{"compound": "rock-salt LaS", "method": "WC", "unit cell volume [Å³]": 196.5, "number of formula units Z": 4, "volume per atom [Å³]": 24.57}